Computed values

Within DFT-r2SCAN, ScTi2N2 (space group Immm) is found to have a hyperbolic bandwidth of 0.00 eV, a C*ab of 3, a lightness in CIE L*a*b* colour space of 72, a color coordinate a* of 1, a b* of -3 and a smallest principal plasma frequency ħω_p of 3.80 eV. Within r²SCAN+rVV10, Pd₄Se (space group P4̄2₁c, no. 114) is found to have a hyperbolic bandwidth of 0.00 eV, a C*ab of 5, a lightness in CIE L*a*b* colour space of 76, a color coordinate a* of 3, a b* of 3 and a smallest principal plasma frequency ħω_p of 2.33 eV. Mo₂Co₃Si Laves phase was studied in r²SCAN+rVV10, where its hyperbolic bandwidth equals 0.00 eV, its C*ab equals 2, its lightness in CIE L*a*b* colour space equals 83, its color coordinate a* equals -1, its b* equals 1 and its smallest principal plasma frequency ħω_p equals 2.82 eV. Within DFT-r2SCAN, YPb₂ (space group Cmcm, no. 63) is found to have a hyperbolic bandwidth of 0.00 eV, a C*ab of 2, a lightness in CIE L*a*b* colour space of 81, a color coordinate a* of 1, a b* of 2 and a smallest principal plasma frequency ħω_p of 4.40 eV.